anti-ReO3 Cu3N | HISS | frequency of the lowest Γ-point optical mode (negative values denote imaginary frequencies): 110.0 cm^-1